| crystal | space group | theory | result |
|---|---|---|---|
| Sc3SiSe2 | Immm | DFT-PBEsol | volume of the conventional unit cell 236.7 Å³; number of formula units Z 2 |
| Mg2SiGeP4 | I-4 | AM05 | volume of the conventional unit cell 349.2 Å³; number of atoms in the cell 16; volume per atom 21.82 Å³ |
| Heusler Co$_2$NbGa | - | DFT-PBE | unit cell volume (16 atoms) 211.7 Å³ |
| Y6CoO12 | R-3 | DFT-PBEsol | volume of the unit cell (hexagonal axes, 57 atoms) 732.3 Å³ |